Computed values

Q: What does r2SCAN+D4 give for Cd3AsSe4Br (P63mc)?
A: The crystallographic density D_x is 5.39 g/cm^3 and the energy relative to competing phases is 25 meV per atom.

Task: estimate the r²SCAN result for Pb2Rh3Sr (P6/mmm, no. 191).
Answer: E_form -0.30 eV per atom

Task: estimate the r2SCAN+rVV10 result for VTaH2Se4 (P-6m2, no. 187).
Answer: net magnetization 0.00 μB per atom

Task: estimate the r2SCAN+U result for BaMnTc2O6 (Pmc21).
Answer: E_form -2.08 eV per atom